Calculated properties

aragonite (calcium carbonate) / revPBE+D3 (remark: of the electrons alone, at long wavelengths) / n: 1.69 / optical birefringence: 0.177 [observed: refractive index 1.61 (aragonite, at 589 nm, mean over polarisations), size of the birefringence 0.155 (aragonite, at 589 nm, biaxial, gamma minus alpha)]
zinc-blende GeSi (F-43m) / r²SCAN / n: 3.597
CdIn2S4 (Fd-3m), on the r2SCAN structure / r²SCAN with independent particles and HSE06's gap, at 589 nm / n: 2.66 / optical birefringence: 0.000 [observed: refractive index 2.55]
BGO (BGO) / r²SCAN (remark: of the electrons alone, at long wavelengths) / n: 2.05 / optical birefringence: 0.000 [observed: refractive index 2.15 (298 K)]
delafossite copper(I) aluminate (R$\bar{3}$m), r2SCAN+rVV10 optimized structure / r²SCAN (remark: of the electrons alone, at long wavelengths) / n: 2.30 / optical birefringence: 0.364